First-principles data

| Compound | Space group | Functional | Result |
|---|---|---|---|
| La4SnPbGe4 | P4/m | MS-PBEl | unit cell volume 266.1 Å³; number of formula units Z 1; volume per atom 26.61 Å³ |
| antimony telluride iodide | C2/m | r2SCAN+rVV10 | volume of the conventional unit cell 428.3 Å³; number of formula units Z 4; volume per atom 35.69 Å³ |
| Al4NAs3 | Pmm2 | GFN1-xTB (tight binding) | volume of the conventional unit cell 149.1 Å³; number of atoms in the cell 8 |
| YScAl2O6 | I-42m | DFT-PBE | volume of the unit cell 199.1 Å³; number of atoms in the cell 20 |